At the PBEsol level, tetragonal IrRhIn2 [P4/mmm, #123] shows a conventional cell volume of 65.56 Å³ and a number of formula units Z of 1.
At the TM level, tetragonal BaCrS2 [P4/nmm, #129] shows a volume of the conventional unit cell of 188.2 Å³ and a number of formula units Z of 2.
At the r2SCAN+U level, triclinic InV2O6 [P-1, #2] shows a volume of the conventional unit cell (18 atoms) of 206.1 Å³.
According to r2SCAN+rVV10, orthorhombic Li2MnVO4 [Imma, #74] has a volume of the unit cell (32 atoms) of 281.9 Å³ and a volume per atom of 8.810 Å³.
At the PBE level, orthorhombic Ca3VN3 [Cmcm, #63] shows a unit cell volume (Z = 4) of 450.0 Å³ and a volume per atom of 16.07 Å³.
According to PBE+U, orthorhombic MnFeO2(OH)2 [Fdd2, #43] has a volume of the conventional unit cell (Z = 8) of 556.2 Å³.
According to r2SCAN, cubic NiRuAl2 [Fm-3m, #225] has a conventional cell volume of 199.7 Å³ and a number of formula units Z of 4.
According to HSE06, NbMoSiGe [Pmm2] has a unit cell volume (Z = 2) of 126.0 Å³.
At the PBEsol level, tetragonal MgCo2Pb [P4/mmm, #123] shows a unit cell volume of 58.07 Å³ and a number of formula units Z of 1.
According to r2SCAN, CaCoNiPb2 [P42/mmc] has a unit cell volume of 223.6 Å³ and a number of formula units Z of 2.
According to r2SCAN, zircon-type TmCrO4 has a volume of the unit cell of 303.4 Å³ and a number of formula units Z of 4.
At the r2SCAN+U level, triclinic Na15Co7O(CO3)14 [P-1, #2] shows a unit cell volume (79 atoms) of 846.9 Å³.
At the r2SCAN level, tetragonal NaCo2As2 [I4/mmm, #139] shows a volume of the conventional unit cell (Z = 2) of 169.9 Å³.
At the PBEsol level, monoclinic Cs2AuAlH6 [Cm, #8] shows a cell volume V (Z = 2) of 390.0 Å³.
At the LDA level, orthorhombic Cr3AlB4 [Pmmm, #47] shows a volume of the unit cell of 66.19 Å³ and a number of formula units Z of 1.
At the PET-OMAD-S (machine-learned potential) level, tetragonal AlTi4Mo5 [P4/mmm, #123] shows a unit cell volume (Z = 1) of 152.8 Å³.